Simulation summary

Formula & Space group & Method & Result \\
\hline
Bi₂O₅Sr₂ & #11 & r2SCAN meta-GGA & effective mass of electrons along the crystallographic c axis 0.21 mₑ; electron effective mass along the b axis 1.9 mₑ; effective electron mass along a* 4.9 mₑ \\
TlInI2 & Amm2 & r²SCAN+rVV10 & electron effective mass me* along the a direction 0.20 mₑ; electron effective mass along the b axis 0.24 mₑ; effective mass of electrons along the crystallographic c axis 0.46 mₑ \\
Ruddlesden-Popper NaO₄TiY & #57 & r2SCAN meta-GGA & effective mass of electrons along the crystallographic c axis 0.61 mₑ; electron effective mass along the b axis 0.65 mₑ \\
F₅MnZn & #15 & r²SCAN+U & electron effective mass along [101] 1.9 mₑ; electron effective mass along the b axis 2.0 mₑ; electron effective mass me* at 7° to [101̄] 25 mₑ \\
Br₅HK₆ & #12 & r²SCAN+rVV10 & electron effective mass me* at 5° to [101] 0.97 mₑ; electron effective mass me* at 5° to [101̄] 1.1 mₑ; electron effective mass along the b axis 1.2 mₑ \\
LuO₆SbSn & #149 & r2SCAN meta-GGA & ab-plane effective electron mass 0.34 mₑ; effective mass of electrons along the crystallographic c axis 0.40 mₑ \\
H₃Mo₂NaNi₂O₁₀ & #12 & r²SCAN+U & electron effective mass in a direction tilted 3 degrees from the a axis 2.7 mₑ; electron effective mass along the b axis 9.1 mₑ; electron mass 3° off the ab-plane normal 25 mₑ \\
Ba4LaTiNb3O15 & P3m1 & r2SCAN meta-GGA & ab-plane effective electron mass 1.7 mₑ \\
CsF₆HfIn & #149 & r2SCAN meta-GGA & ab-plane effective electron mass 3.2 mₑ; effective mass of electrons along the crystallographic c axis 0.60 mₑ \\
Ag₂Cl₈KOs & #2 & r²SCAN+rVV10 & electron effective mass me* at 6° to [110] 3.7 mₑ; electron mass 6° off the ab-plane normal 5.6 mₑ; electron effective mass me* at 12° to [11̄0] 19 mₑ \\
K2ZrSe3 & Cmcm & r²SCAN+rVV10 & effective mass of electrons along the crystallographic c axis 0.27 mₑ; electron effective mass me* along the a direction 2.0 mₑ; electron effective mass along the b axis 5.4 mₑ \\
Cl₂NpS₂ & #12 & r²SCAN+rVV10 & electron effective mass me* at 3° to [101] 5.6 mₑ; electron effective mass along the b axis 13 mₑ; electron effective mass me* at 2° to [101̄] 28 mₑ \\